DFT results

- CuCrS2 (R3m): r2SCAN volume of the unit cell (hexagonal axes) 196.0 Å³, number of formula units Z 3, volume per atom 16.33 Å³
- VSeClBr (Imm2): PBE+D3(BJ) cell volume V 186.8 Å³, number of formula units Z 2